| Crystal | Space group | Method | Remark | Total magnetic moment [μB per formula unit] |
|---|---|---|---|---|
| cubic Bi5 Se8 | F$\bar{4}$3m | r²SCAN+rVV10 | - | 0.00 |
| cubic B1 Co1 Mn2 Nb3 | Fd$\bar{3}$m | DFT (PBE) | another spin order may be lower | 4.43 |